Simulation summary

- Be₈Cu₇Ni₂Pb (space group No. 129): PBEsol, for its lowest face surface energy 0.33 J/m², work function 4.14 eV